DFT results

Crystal & Symmetry & Functional & Magnetic moment [μ_B/atom] \\
\hline
CePu3P4 & Cmmm, No. 65 & DFT-r2SCAN & 2.0 \\